Computed values

We ran N12-SX on ordered SnSe0.5S0.5 (space group #2) (2/2 superlattice) and found that its calculated band gap is 0.8 eV.
When Li2CdZnIn2As2P2 (space group Fmm2) is calculated with r²SCAN, the calculated band gap is 0.5 eV.
When Rb6OsF12 (space group #148) is calculated with HSE06, the calculated band gap is 0.1 eV.
We ran HSE06 on Rb2IrO2F4 (110) (space group #12) (slab thickness = 20.7 Å) (remark: doubtful: the cells may be in different spin or electronic states, so their differences needn't come from the stated change) and found that its calculated band gap is 1.7 eV.